Q: What does r2SCAN meta-GGA give for CrGaO₃ (#155)?
A: The volume of the unit cell (hexagonal axes) is 290.1 Å³ and the number of atoms in the cell is 30.

Task: estimate the GFN1-xTB (tight binding) result for VTiN₂ (#12).
Answer: volume of the unit cell (16 atoms) 133.0 Å³

Task: estimate the GGA-PBEsol result for MgCu2Al (C2/m).
Answer: volume of the unit cell 109.8 Å³ and number of atoms in the cell 8

Q: What does r2SCAN meta-GGA give for Hf2CuH3 (P4/nmm)?
A: The volume of the unit cell is 122.5 Å³, the number of formula units Z is 2 and the volume per atom is 10.21 Å³.

Q: What does MACE-MPA-0 (machine-learned potential) give for AlV₃C₂ (#194)?
A: The volume of the unit cell is 131.2 Å³, the number of atoms in the cell is 12 and the volume per atom is 10.94 Å³.

Task: estimate the rVV10 result for TiHf₂Se₆ (#12).
Answer: volume of the unit cell 445.5 Å³ and number of formula units Z 2

Task: estimate the GGA-PBE result for PdCrAs (#189).
Answer: volume of the unit cell 141.4 Å³, number of atoms in the cell 9 and volume per atom 15.71 Å³

Q: What does SevenNet-0 (machine-learned potential) give for β-Ga₂Se₃?
A: The volume of the unit cell is 520.4 Å³ and the number of formula units Z is 4.

Q: What does GGA-PBEsol give for ordered Sn₀.₅Si₁.₅GeC (#35)?
A: The volume of the unit cell (16 atoms) is 259.6 Å³ and the volume per atom is 16.22 Å³.

Q: What does BEEF-vdW give for Al₃CuPtRu (#38)?
A: The volume of the unit cell is 172.0 Å³ and the number of formula units Z is 2.

Task: estimate the MACE-MPA-0 (machine-learned potential) result for Y₄Te₃Se₂S₂ (#5).
Answer: volume of the unit cell (Z = 2) 643.5 Å³ and volume per atom 29.25 Å³

Q: What does r2SCAN+rVV10 give for Al₂Ga₆Sr (#123)?
A: The volume of the unit cell is 170.5 Å³, the number of formula units Z is 1 and the volume per atom is 18.95 Å³.

Task: estimate the r2SCAN meta-GGA result for LaPtSb (F-43m).
Answer: volume of the unit cell (Z = 4) 319.8 Å³ and volume per atom 26.65 Å³

Q: What does GGA-PBEsol give for Pr2AlNiO6 (R-3)?
A: The volume of the unit cell (hexagonal axes, Z = 3) is 324.0 Å³ and the volume per atom is 10.80 Å³.

Q: What does r2SCAN meta-GGA give for Ga₂CuNiLi₄ (#115)?
A: The volume of the unit cell (Z = 1) is 102.4 Å³.

Q: What does GGA-PBEsol give for PdAgO₂ (#47)?
A: The volume of the unit cell is 53.54 Å³, the number of atoms in the cell is 4 and the volume per atom is 13.39 Å³.